Simulation summary

We ran DFT (r2SCAN) on the strontium molybdenum oxide SrMo5O8 (P21/c) and found that its conventional cell volume is 653.0 Å³ and its number of atoms in the cell is 56.